According to r2SCAN, Bi2 O6 Te1 (Cmce) has a bulk modulus of 116 GPa.
At the r2SCAN level, 4H hexagonal perovskite barium rhodate shows a bulk modulus of 121 GPa.
According to r2SCAN+U, titanium(III) oxide (P-1) has a bulk modulus of 169 GPa. In experiments on Ti2O3 (R-3c), the bulk modulus is 207.6 GPa (adiabatic).